First-principles data

## trigonal AlBP₂ (space group P3m1, no. 156), +3% [11̄00] uniaxial strain, lateral dimensions fixed
PBEsol results
energy relative to the unstrained cell: 8.399 meV/atom
uniaxial stress, positive in tension: 5.560 GPa